Calculated properties

- NASICON-type TlZr2(PO4)3, at 300 K: DFT-r2SCAN frequency below which heat is carried in 100 nm grains (90%) 345 cm-1
- Zr3AlS in Cmcm, no. 63: DFT-r2SCAN elastic constant (C44) 59.0 GPa, elastic constant (C55) 73.6 GPa, elastic constant (C66) 110 GPa
- KPdNpSe3 in Cmcm, no. 63: r²SCAN+rVV10 volume 26 Å³/atom
- Mo3S5Se in R3: r²SCAN+rVV10 formation energy -0.8 eV/atom
- Ba6Ir2Au in P-31m, no. 162: DFT-r2SCAN states at the Fermi level per eV per atom of its element (Ba 5d) 0.48, states at the Fermi level per eV per atom of its element (Ir 5d) 0.14, states at the Fermi level per eV per atom of its element (Au 5d) 0.015
- CuAu-ordered CuInS2, +1.6% biaxial strain in the (001) plane: r²SCAN+D3(BJ) energy relative to the unstrained cell 2.332 meV/atom, mean in-plane stress, positive in tension 1.204 GPa
- Au6ZnSn in C2/m, no. 12: DFT-r2SCAN states at the Fermi level per eV per atom of its element (Au 5d) 0.099, states at the Fermi level per eV per atom of its element (Zn 3d) 0.009, states at the Fermi level per eV per atom of its element (Sn 5s) 0.16, states at the Fermi level per eV per atom of its element (Sn 5p) 0.51
- NaCd4SbP2 in R-3m, no. 166: r²SCAN+rVV10 nearest neighbours (Cd–P) 2.58 Å, nearest neighbours (Cd–Sb) 2.90 Å, nearest neighbours (Na–P) 3.11 Å